Simulation summary

| Compound | Symmetry | Case | Theory | Result |
|---|---|---|---|---|
| hexagonal La₂PdAuGe₂ | P6̄m2 | - | DFT-r2SCAN | theoretical Eg (with SOC) 0.00 eV |
| HfS₁.₈₇₂O₀.₁₂₈ | P3̄m1 | configurationally random alloy | DFT-HSE06 | theoretical Eg (with SOC) 2.00 eV; smallest direct gap among the calculated k-points 2.91 eV; theoretical bandgap bowing coefficient b 2.74 eV |
| CuIn₀.₆₂₅Ga₀.₃₇₅Se₂ | I4̄2d | configurationally random alloy | DFT-HSE06 | theoretical Eg (with SOC) 0.92 eV; theoretical bandgap bowing coefficient b 0.08 eV |
| CoIrP | F-43m | - | DFT-r2SCAN | theoretical Eg (with SOC) 0.00 eV |
| trigonal Ac₃Ni₂AlO₉ | P3̄m1 | - | r2SCAN+U | theoretical Eg (with SOC) 0.00 eV |
| tetragonal Ti₂TaGe | P4/mmm | - | DFT-r2SCAN | theoretical Eg (with SOC) 0.00 eV |
| Ba6AgSb2I3 | C2/m | - | r2SCAN+rVV10 | theoretical Eg (with SOC) 0.00 eV |
| trigonal CaPtRhO₆ | P3̄1c | - | DFT-r2SCAN | theoretical Eg (with SOC) 0.00 eV |
| Lu₀.₅Bi₀.₅VO₄ | I4₁/amd | configurationally random alloy | DFT-HSE06 | theoretical Eg (with SOC) 4.05 eV |
| tetragonal Ta₄Nb₄W | I4/mmm | - | DFT-r2SCAN | theoretical Eg (with SOC) 0.00 eV |
| hexagonal Hf₃Co₂NiGa₃ | P6̄2m | - | DFT-r2SCAN | theoretical Eg (with SOC) 0.00 eV |
| rhombohedral AuSb₂As | R3̄m | - | DFT-HSE06 | theoretical Eg (with SOC) 0.00 eV |
| tetragonal Ba₂PdPt₃Ge₄ | P4̄m2 | - | DFT-r2SCAN | theoretical Eg (with SOC) 0.00 eV |
| In2Si0.7Ge1.3O7 | C2/m | random alloy | DFT-HSE06 | theoretical Eg (with SOC) 4.12 eV; theoretical lowest direct bandgap 4.15 eV; theoretical bandgap bowing coefficient b 0.19 eV |
| tetragonal Ra₃OsO₆ | I4/m | - | DFT-r2SCAN | theoretical Eg (with SOC) 0.00 eV |
| monoclinic SnBiP | C2/m | - | r2SCAN+rVV10 | theoretical Eg (with SOC) 0.00 eV |